{"formula": "triclinic yttrium iron tungsten oxide (YFeW₂O₈)", "sg": "P1̄, triclinic", "xc": "r²SCAN+U and HSE06", "strongest infrared line [cm-1]": 687, "strongest infrared line's intensity [km/mol]": 1654, "total infrared intensity [km/mol]": 12499, "highest polar longitudinal frequency [cm-1]": 907}